Calculated properties

SnHfS$_{4}$ in P$\bar{3}$m1, No. 164 / PET-OMAD-S+D3(BJ) (machine-learned potential) / unit cell volume 124.2 Å³ / number of formula units Z 1 / volume per atom 20.70 Å³
V2O in P-3m1 / r2SCAN meta-GGA / cell volume V (3 atoms) 31.33 Å³ / volume per atom 10.44 Å³
brannerite-type CdV2O6 in C2/m / DFT (PBEsol) / unit cell volume 212.3 Å³ / number of atoms in the cell 18
MnBaO$_{3}$ in R3m, No. 160 / r2SCAN meta-GGA / unit-cell volume (hexagonal axes) 580.8 Å³ / number of atoms in the cell 45
InAu$_{5}$Eu in I$\bar{4}$m2, No. 119 / r2SCAN meta-GGA / cell volume V (14 atoms) 286.0 Å³ / volume per atom 20.43 Å³
Sc$_{4}$SnTe$_{7}$ in P$\bar{3}$m1, No. 164 / r2SCAN+rVV10 / unit-cell volume 364.9 Å³ / number of atoms in the cell 12
AlGaTe$_{3}$ in C2/m, No. 12 / DFT (PBE) / unit cell volume 592.4 Å³ / number of atoms in the cell 20
chalcopyrite SnZnAs$_{2}$ in I$\bar{4}$2d, No. 122 / DFT (PBEsol) / unit-cell volume (16 atoms) 401.5 Å³
ZnPtCu$_{3}$ in C2/c, No. 15 / PET-OMat-S (machine-learned potential) / conventional cell volume (Z = 4) 262.2 Å³
SnIrCa in P4/nmm, No. 129 / DFT (PBEsol) / unit cell volume (Z = 2) 135.2 Å³
Zr3Al4C6 in R-3m / r2SCAN meta-GGA / volume of the unit cell (hexagonal axes) 475.0 Å³ / number of atoms in the cell 39
GaAlSb2 in I-42d / PET-OMAD-S (machine-learned potential) / cell volume 461.2 Å³ / number of formula units Z 4
Si$_{2}$GeO$_{6}$ in C2, No. 5 / rigid-ion Morse (force field) / cell volume (18 atoms) 247.4 Å³
GaAl$_{3}$GeO$_{8}$ in Cm, No. 8 / DFT (PBEsol) / cell volume 266.8 Å³ / number of atoms in the cell 26 / volume per atom 10.26 Å³
Pu$_{2}$F$_{5}$ in Ibam, No. 72 / r2SCAN meta-GGA / volume of the unit cell 381.9 Å³ / number of formula units Z 4
SrAuBi in P-6m2 / r2SCAN meta-GGA / unit-cell volume (3 atoms) 92.01 Å³